Q: What does DFT (r2SCAN) give for Ca3Rh4P4 in Immm?
A: The colour CIELAB (L*) is 76, the colour CIELAB (a*) is -1, the colour CIELAB (b*) is 6 and the colour CIELAB (C*) is 6.

Q: What does DFT (r2SCAN) give for Pd3Cu2Al in Cmmm?
A: The colour CIELAB (L*) is 81, the colour CIELAB (a*) is 1, the colour CIELAB (b*) is 7 and the colour CIELAB (C*) is 7.

Q: What does DFT (r2SCAN) give for Pt₂DyGe₂ in #139?
A: The colour CIELAB (L*) is 74, the colour CIELAB (a*) is 1, the colour CIELAB (b*) is 8 and the colour CIELAB (C*) is 8.

Task: estimate the DFT (r2SCAN) result for LaNi2Ge3 in I4/mmm.
Answer: colour CIELAB (L*) 73, colour CIELAB (a*) 1, colour CIELAB (b*) 1 and colour CIELAB (C*) 1

Q: What does DFT (r2SCAN) give for TaPd<sub>4</sub>Pt<sub>4</sub> in I4/mmm, #139?
A: The colour CIELAB (L*) is 82, the colour CIELAB (a*) is 2, the colour CIELAB (b*) is -2 and the colour CIELAB (C*) is 3.

Task: estimate the DFT (r2SCAN) result for Y<sub>2</sub>Ru<sub>2</sub>Zn<sub>3</sub> in C2/m, #12.
Answer: colour CIELAB (L*) 78, colour CIELAB (a*) 0.00, colour CIELAB (b*) 0.00 and colour CIELAB (C*) 0.00

Task: estimate the DFT (r2SCAN) result for Y<sub>2</sub>SnGe in P2<sub>1</sub>/m, #11.
Answer: colour CIELAB (L*) 73, colour CIELAB (a*) -2, colour CIELAB (b*) -1 and colour CIELAB (C*) 2

Q: What does DFT (r2SCAN) give for LaRh<sub>2</sub>Bi in Pnma, #62?
A: The colour CIELAB (L*) is 75, the colour CIELAB (a*) is 6, the colour CIELAB (b*) is 5 and the colour CIELAB (C*) is 8.

Task: estimate the DFT (r2SCAN) result for LaNi<sub>3</sub>Ga in Imma, #74.
Answer: colour CIELAB (L*) 82, colour CIELAB (a*) -1, colour CIELAB (b*) 7 and colour CIELAB (C*) 7

Task: estimate the DFT (r2SCAN) result for Ti2CP in P63/mmc.
Answer: colour CIELAB (L*) 74, colour CIELAB (a*) 1, colour CIELAB (b*) 0.00 and colour CIELAB (C*) 1

Task: estimate the DFT (r2SCAN) result for Sr<sub>2</sub>GaGe in P2<sub>1</sub>/m, #11.
Answer: colour CIELAB (L*) 72, colour CIELAB (a*) 2, colour CIELAB (b*) -1 and colour CIELAB (C*) 2

Task: estimate the r²SCAN+rVV10 result for Y4Se2S in R-3m.
Answer: colour CIELAB (L*) 70, colour CIELAB (a*) 6, colour CIELAB (b*) 11 and colour CIELAB (C*) 13

Task: estimate the DFT (r2SCAN) result for Sc3ZrRu in C2/m.
Answer: colour CIELAB (L*) 77, colour CIELAB (a*) 1, colour CIELAB (b*) 3 and colour CIELAB (C*) 3

Task: estimate the DFT (r2SCAN) result for Y<sub>2</sub>FeRh<sub>2</sub>Ir<sub>2</sub>B<sub>4</sub> in Fmmm, #69.
Answer: colour CIELAB (L*) 78, colour CIELAB (a*) 0.00, colour CIELAB (b*) 8 and colour CIELAB (C*) 8

Q: What does DFT (r2SCAN) give for MnCuAu<sub>2</sub> in P4/mmm, #123?
A: The colour CIELAB (L*) is 78, the colour CIELAB (a*) is 3, the colour CIELAB (b*) is 10 and the colour CIELAB (C*) is 10.

Task: estimate the DFT (r2SCAN) result for Fe4Rh2Pd3 in P-3m1.
Answer: colour CIELAB (L*) 81, colour CIELAB (a*) 0.00, colour CIELAB (b*) 1 and colour CIELAB (C*) 1

Task: estimate the DFT (r2SCAN) result for LaPdPtGa<sub>2</sub> in P4/nmm, #129.
Answer: colour CIELAB (L*) 78, colour CIELAB (a*) 3, colour CIELAB (b*) 9 and colour CIELAB (C*) 10

Q: What does DFT (r2SCAN) give for Au<sub>7</sub>In<sub>2</sub>SnBi<sub>2</sub> in C2/m, #12?
A: The colour CIELAB (L*) is 89, the colour CIELAB (a*) is 0.00, the colour CIELAB (b*) is 5 and the colour CIELAB (C*) is 5.

Q: What does DFT (r2SCAN) give for LaIrAl in Pnma, #62?
A: The colour CIELAB (L*) is 76, the colour CIELAB (a*) is 0.00, the colour CIELAB (b*) is 0.00 and the colour CIELAB (C*) is 0.00.

Q: What does r²SCAN+rVV10 give for Y<sub>4</sub>Sb<sub>2</sub>TeSe in P2/m, #10?
A: The colour CIELAB (L*) is 61, the colour CIELAB (a*) is -4, the colour CIELAB (b*) is -5 and the colour CIELAB (C*) is 6.

Q: What does DFT (r2SCAN) give for YMnGe in Pnma, #62?
A: The colour CIELAB (L*) is 74, the colour CIELAB (a*) is -1, the colour CIELAB (b*) is 4 and the colour CIELAB (C*) is 4.

Q: What does DFT (r2SCAN) give for Ni<sub>4</sub>PtIn in F-43m, #216?
A: The colour CIELAB (L*) is 83, the colour CIELAB (a*) is -1, the colour CIELAB (b*) is 5 and the colour CIELAB (C*) is 5.

Task: estimate the DFT (r2SCAN) result for Cu3Au2Be2 in C2/m.
Answer: colour CIELAB (L*) 87, colour CIELAB (a*) 1, colour CIELAB (b*) 11 and colour CIELAB (C*) 11

Task: estimate the DFT (r2SCAN) result for CrCo2GaC in P4/mmm.
Answer: colour CIELAB (L*) 74, colour CIELAB (a*) 4, colour CIELAB (b*) 4 and colour CIELAB (C*) 5